- Pd2InSn2 (P4/mbm): r2SCAN unit cell volume 204.0 Å³, number of atoms in the cell 10
- LuBeC (P42/mmc, #131): r2SCAN unit cell volume 79.92 Å³, number of formula units Z 2